DFT-r2SCAN predicts that AgIn4Pt [P4/mmm] has an enthalpy of formation of -0.33 eV atom⁻¹.
TPSS predicts that HfS3Se3TiZr [R3] (remark: doubtful: it includes the strain energy of another functional's geometry) has an enthalpy of formation of -1.40 eV atom⁻¹.
DFT-HSE06 predicts that S2Se2SnW [P-3m1] (remark: doubtful: it includes the strain energy of another functional's geometry) has an enthalpy of formation of -0.27 eV atom⁻¹.
DFT-r2SCAN predicts that B6Nb3Ti2 [Amm2] has an enthalpy of formation of -0.93 eV atom⁻¹.